DFT results

| Crystal | Space group | Theory | Remark | Result |
|---|---|---|---|---|
| Cd2V2O7 | C2/m | PET-MAD-S 1.6 (machine-learned potential) | - | conventional cell volume 309.1 Å³; number of atoms in the cell 22; volume per atom 14.05 Å³ |
| MnRu2In3 | P4/mmm | r²SCAN | - | conventional cell volume (Z = 1) 101.2 Å³; volume per atom 16.87 Å³ |
| Sn₃ZnNa₂ | Cm, No. 8 | r²SCAN | - | conventional cell volume 313.1 Å³; number of atoms in the cell 12 |
| MgZrF₆ (magnesium fluorozirconate) | P2₁/c, No. 14 | r²SCAN | - | conventional cell volume (16 atoms) 243.0 Å³; volume per atom 15.19 Å³ |
| tetragonal strontium titanium oxide | - | vdW-DF3-opt2 | - | conventional cell volume (Z = 4) 238.9 Å³; volume per atom 11.95 Å³ |
| AgHfMg₄ | P4/mmm, No. 123 | r²SCAN+rVV10 | doubtful: it relaxed to a cell whose proportions differ from the given one's by over 8% | conventional cell volume 121.3 Å³; number of formula units Z 1 |
| BAl₃SbAs₃ | P3m1, No. 156 | PET-OMat-S (machine-learned potential) | - | conventional cell volume 181.4 Å³; number of atoms in the cell 8 |
| Al₃ZnPd₄ | R3̄m, No. 166 | r²SCAN | - | conventional cell volume (hexagonal axes, Z = 3) 339.4 Å³ |
| GaIn₂BNP₃ | P1, No. 1 | r²SCAN | - | conventional cell volume (Z = 1) 140.4 Å³; volume per atom 17.55 Å³ |
| Te₇O₁₂F₄ | C2/c, No. 15 | r²SCAN+rVV10 | - | conventional cell volume 1384 Å³; number of atoms in the cell 92 |
| B4 magnesium sulphide | - | r²SCAN | - | conventional cell volume 90.82 Å³; number of formula units Z 2 |
| IrPS | P213 | r²SCAN | - | conventional cell volume (Z = 4) 182.0 Å³; volume per atom 15.17 Å³ |
| AlGaSe₃ | Cmc2₁, No. 36 | LDA | - | conventional cell volume (20 atoms) 439.8 Å³ |
| Pt₂TiLi | Fm3̄m, No. 225 | r²SCAN | - | conventional cell volume (16 atoms) 228.9 Å³ |
| Si₅Te₆ | R3̄m, No. 166 | r²SCAN+D4 | - | conventional cell volume (hexagonal axes, 33 atoms) 825.7 Å³ |
| MnOF | Pmn2₁, No. 31 | r²SCAN+U | - | conventional cell volume 65.88 Å³; number of formula units Z 2 |
| β-cobalt metal | - | PBEsol | - | conventional cell volume 41.58 Å³; number of atoms in the cell 4; volume per atom 10.39 Å³ |
| WNbTa₂O₈ | P1̄, No. 2 | PBEsol | - | conventional cell volume 138.1 Å³; number of formula units Z 1 |
| Ga₄CdZnO₈ | F4̄3m, No. 216 | PBEsol | - | conventional cell volume 614.9 Å³; number of formula units Z 4 |
| In₂Zn₂S₅ | R3m, No. 160 | vdW-DF2 | - | conventional cell volume (hexagonal axes, Z = 3) 665.0 Å³ |
| Pt₄Mg₃Sc | Pmma, No. 51 | r²SCAN | - | conventional cell volume (16 atoms) 257.3 Å³ |
| γ-uranyl oxide | I4₁/amd, No. 141 | r²SCAN | - | conventional cell volume (Z = 16) 961.9 Å³; volume per atom 15.03 Å³ |
| ThCaBr₆ | C2/m, No. 12 | PET-MAD-S 1.6+D3(BJ) (machine-learned potential) | - | conventional cell volume 570.0 Å³; number of formula units Z 2 |
| Sn₂BiLiO₆ | P4/mmm, No. 123 | PBE | - | conventional cell volume (10 atoms) 134.5 Å³ |
| Mg2LaPt2 | I4/mmm | rVV10 | - | conventional cell volume 218.9 Å³; number of atoms in the cell 10 |
| KNaCl₂ | R3̄m, No. 166 | WC | - | conventional cell volume (hexagonal axes) 313.7 Å³; number of formula units Z 3; volume per atom 26.15 Å³ |
| Zn₂CdTeSe₂ | Cc, No. 9 | r²SCAN+rVV10 | - | conventional cell volume 625.0 Å³; number of formula units Z 4 |
| Ga₃CuHf₂ | R3̄m, No. 166 | r²SCAN | - | conventional cell volume (hexagonal axes, 18 atoms) 287.8 Å³ |
| Ca2Ir2ZnGa3 | Cm | r²SCAN | - | conventional cell volume (Z = 2) 308.2 Å³ |
| YAl3O6 | Cm | MACE-MPA-0 (machine-learned potential) | - | conventional cell volume 227.0 Å³; number of atoms in the cell 20 |
| NiCoZr | Imma, No. 74 | r²SCAN | - | conventional cell volume (12 atoms) 165.8 Å³ |
| LuSe₂ | Pma2, No. 28 | PET-OMAD-S (machine-learned potential) | - | conventional cell volume (Z = 4) 259.4 Å³ |